First-principles data

Crystal	Space group	Method	Conventional cell volume [Å³]	Number of formula units Z	Volume per atom [Å³]
MnPdPt2O6 (manganese palladium platinum oxide)	P2/m	r2SCAN+U	114.8	1	11.48